{"formula": "Mg6Pd2Cu", "sg": "P-3m1", "xc": "DFT (PBEsol)", "frequency of the lowest Γ-point optical mode (negative values denote imaginary frequencies) [cm⁻¹]": 45.56}
{"formula": "Ti4V2Al3C3", "sg": "C2/c, #15", "xc": "DFT (r2SCAN)", "ε2^inter(0.5 eV)": 37, "ε2^inter(0.75 eV)": 31, "ε2^inter(1 eV)": 29, "ε2^inter(1.25 eV)": 24, "ε2^inter(1.5 eV)": 20, "ε2^inter(2 eV)": 17}
{"formula": "Hf3Zr4", "sg": "P6_3/m, #176", "xc": "DFT (r2SCAN)", "reflectance at 450 nm [%]": 59, "reflectance at 550 nm [%]": 62, "reflectance at 633 nm [%]": 59, "reflectance at 650 nm [%]": 59}
{"formula": "Sr2Bi", "sg": "I4/mmm", "case": "electrons", "xc": "HSE06 + spin-orbit coupling", "maximum PF/τ at room temperature [×10¹⁰ W/(m K² s)]": 4.0, "maximum PF/τ at 600 K [×10¹⁰ W/(m K² s)]": 7.7, "maximum PF/τ at 900 K [×10¹⁰ W/(m K² s)]": 17}
{"formula": "LiBa2AgP2", "sg": "P-6m2", "xc": "SevenNet-0 (machine-learned potential)", "remark": "without LO-TO splitting", "highest Γ-point phonon frequency [cm⁻¹]": 327}
{"formula": "Zr(O2)(SO4)", "sg": "Pnma, #62", "xc": "DFT (r2SCAN)", "theoretical electronic band gap [eV]": 2.84}
{"formula": "ScNb3C4", "sg": "Cmmm, #65", "xc": "DFT (r2SCAN)", "magnetic moment [μ_B/atom]": 0.00}
{"formula": "filled beta-Mn-type Mo3Pd2N", "xc": "r²SCAN, from the optical spectrum", "conduction-electron plasma energy [eV]": 1.48}